compound & symmetry & system & method & result \\
\hline
CsAu(NH$_{3}$) & C2/c, No. 15 & - & r2SCAN meta-GGA & ΔE(VB1–VB2) 0.93 eV \\
alpha-BaZn$_{2}$As$_{2}$ & - & As on the Zn site ($\mathrm{As_{Zn}}$), Wyckoff position 4c at (0.05, 0.25, 0.62), growth conditions giving the defect its lowest formation energy & r2SCAN with HSE06 band edges & defect formation energy at the valence band maximum (q = +1) 1.34 eV; defect formation energy at the valence band maximum (q = 0) 1.61 eV; defect formation energy at the valence band maximum (q = -1) 1.99 eV \\
TiTa$_{2}$Rh$_{3}$ & Cmmm, No. 65 & - & r2SCAN meta-GGA & magnetic moment per atom 0.03 Bohr magnetons per atom \\
Hf2ZrTiN4 & Pmm2 & - & DFT (PBEsol) & formation energy per atom -1.88 eV per atom \\
La$_{2}$Mg$_{7}$ & R$\bar{3}$m, No. 166 & - & r2SCAN meta-GGA & shortest Mg–Mg bond length 3.04 Å; La–Mg nearest-neighbor distance 3.53 Å \\
Bi$_{2}$Ti$_{2}$O$_{7}$ & C2/m, No. 12 & electron transport & r2SCAN with spin–orbit coupling & Seebeck coefficient α for a doping density of 1e+18/cm³ at 900 K -709 μV K⁻¹; Seebeck coefficient α for a doping density of 1e+19/cm³ at 900 K -511 μV K⁻¹; Seebeck coefficient α for a doping density of 1e+20/cm³ at 900 K -318 μV K⁻¹; Seebeck coefficient α for a doping density of 1e+21/cm³ at 900 K -147 μV K⁻¹ \\
Ba$_{2}$MgPt$_{3}$Ga$_{4}$ & P$\bar{4}$m2, No. 115 & - & r2SCAN meta-GGA & magnitude of the Mg quadrupole coupling constant 0.772 MHz; highest-frequency Mg NQR line 0.232 MHz \\
Pd$_{5}$Sn & Cmme, No. 67 & - & r2SCAN meta-GGA & worst-axis ρ$_{0λ}$ 18.3 ×10⁻¹⁶ Ω m² \\